Computed values

r2SCAN gives C11b TaNi2 a field gradient Vzz (Ta) of 3.94 ×10²¹ V/m², a field gradient's asymmetry (Ta) of 0.00, a quadrupole coupling size (Ta) of 302 MHz, a highest NQR line (Ta) of 64.7 MHz, a field gradient Vzz (Ni) of -2.30 ×10²¹ V/m² and a field gradient's asymmetry (Ni) of 0.00.
PET-OMat-S (machine-learned potential) predicts that N1 Ti3 (P6322, no. 182) has a lowest optical phonon at the zone centre (negative if imaginary) of 145.1 cm⁻¹.